- tetragonal Ca₂HgH₆ (space group #139): DFT-r2SCAN unit cell volume 204.8 Å³, number of atoms in the cell 18
- Te-I: DFT (LDA) conventional cell volume (3 atoms) 92.96 Å³
- TiSnO4 (space group F-43m): MACE-MPA-0 (machine-learned potential) cell volume V (24 atoms) 657.8 Å³
- trigonal TlZr₃F₁₃ (space group #164): r2SCAN+rVV10 conventional cell volume (Z = 2) 486.5 Å³